DFT results

When CdO (space group Fm-3m) is calculated with PBEsol, the cell volume is 104.3 Å³ and the number of formula units Z is 4.
When CoRuRh2 (space group P4/mmm) is calculated with r²SCAN, the unit cell volume (4 atoms) is 52.56 Å³.
We ran vdW-DF2 on FeIr2Ga3 (space group P4/mmm) and found that its unit cell volume (Z = 1) is 89.22 Å³.
When Yb2Ti2O7 (space group Fd-3m) is calculated with PBEsol, the cell volume V is 998.8 Å³, the number of atoms in the cell is 88 and the volume per atom is 11.35 Å³.
When Ga2Se3 (space group R-3m) is calculated with r²SCAN+rVV10, the unit cell volume (hexagonal axes) is 326.1 Å³ and the number of atoms in the cell is 15.
When SrMnO3 (space group C2/m) is calculated with r²SCAN, the unit cell volume is 461.2 Å³ and the number of atoms in the cell is 40.
When FePO4 (space group I4_1/amd) is calculated with r²SCAN+U, the cell volume V (Z = 4) is 235.2 Å³.
When FrLuS2 (space group R-3m) is calculated with r²SCAN, the unit cell volume (hexagonal axes, 12 atoms) is 343.5 Å³.
When EuSrO2 (space group P4/mmm) is calculated with PBE, the unit cell volume is 67.63 Å³ and the number of atoms in the cell is 4.
We ran SG4 on Zr2AgAl (space group Cmmm) and found that its unit cell volume is 151.0 Å³ and its number of atoms in the cell is 8.
We ran r²SCAN on Sc2BiO (space group P4/nmm) and found that its unit cell volume is 150.0 Å³ and its number of formula units Z is 2.
We ran Stillinger-Weber (force field) on ordered CdSe0.5S0.5 (space group P-4m2) and found that its unit-cell volume is 104.9 Å³ and its number of atoms in the cell is 4.
When TiTa2C3 (space group P-3m1) is calculated with PBEsol, the volume of the conventional unit cell is 63.70 Å³ and the number of atoms in the cell is 6.
When NbOF3 (space group P-42_1m) is calculated with r²SCAN+rVV10, the unit cell volume (Z = 4) is 264.8 Å³.
When Mo is calculated with PET-MAD-S 1.6 (machine-learned potential), the unit-cell volume (2 atoms) is 31.62 Å³ and the volume per atom is 15.81 Å³.
When CaIn2SiO6 (space group Cc) is calculated with PET-OMat-S (machine-learned potential), the cell volume V is 542.6 Å³, the number of atoms in the cell is 40 and the volume per atom is 13.57 Å³.
When C18H16FNO (space group P2_1) is calculated with r²SCAN+rVV10, the cell volume is 667.5 Å³ and the number of atoms in the cell is 74.
When InGaAlVAs4 (space group Pm) is calculated with r²SCAN, the volume of the unit cell (8 atoms) is 194.8 Å³.
When rutile CuF2 (space group P4_2/mnm) is calculated with PBEsol, the conventional cell volume (6 atoms) is 67.94 Å³.
When monoclinic GeAs (space group C2/m) is calculated with rev-vdW-DF2, the unit-cell volume (Z = 12) is 568.8 Å³.
We ran OFR2 on hexagonal Ni3Sn and found that its cell volume V (8 atoms) is 99.43 Å³.
We ran SevenNet-l3i5 (machine-learned potential) on BaPdInZn2 (space group I4mm) and found that its cell volume (10 atoms) is 249.7 Å³.
When Cd3P2 (space group Pn-3m) is calculated with SevenNet-0 (machine-learned potential), the unit cell volume is 249.3 Å³, the number of formula units Z is 2 and the volume per atom is 24.93 Å³.
When ordered In0.625Al0.375As (space group Cm) is calculated with HSE06, the unit cell volume is 839.2 Å³ and the number of atoms in the cell is 32.